Calculated properties

## cubic scandium tantalum nitride (ScTa₃N₆) (Ia-3)
r2SCANh results
volume of the conventional unit cell (80 atoms): 932.8 Å³

## cubic CrCu₃ intermetallic (Fm-3m)
MACE-MPA-0 (machine-learned potential) results
remark: not the ground state
cell volume V: 205.1 Å³
number of atoms in the cell: 16

## scheelite SrWO₄ (I4₁/a)
AM05 results
volume of the unit cell (Z = 4): 354.0 Å³

## orthorhombic Nd₅Ni₆In₁₁ intermetallic (Cmmm)
r²SCAN results
volume of the conventional unit cell: 934.6 Å³
number of atoms in the cell: 44
volume per atom: 21.24 Å³